Computed values

According to PBEsol, cubic Nb-W compound Nb3W5 (Im-3m) has an electronic density of states near the Fermi level (within about 0.2 eV) of 0.465 states/eV per atom, a G_VRH of 112.2 GPa, a modulus of elasticity (Hill average) of 295.6 GPa, a second-order elastic constant C11 of 456.7 GPa, a second-order elastic constant C12 of 176.4 GPa and a second-order elastic constant C44 of 96.62 GPa.